Calculated properties

r²SCAN gives ordered In0.5Al0.5P (No. 33) a least direct gap in r2SCAN, from whose bands the model starts of 2.13 eV. When In0.5Al0.5P (alloy, F-43m) is measured, the smallest direct gap is 2.61 eV (film, 6e+17 carriers per cm³, p-type cladding layer in laser structure, photoreflectance).
r²SCAN gives mercury uranium oxide (HgUO4) (No. 166) a least direct gap in r2SCAN, from whose bands the model starts of 2.34 eV.
r²SCAN gives copper zinc gallium telluride (Cu2ZnGa2Te5) (No. 5) a least direct gap in r2SCAN, from whose bands the model starts of 0.78 eV.
r²SCAN gives As3Ca5H (No. 193) a least direct gap in r2SCAN, from whose bands the model starts of 0.97 eV.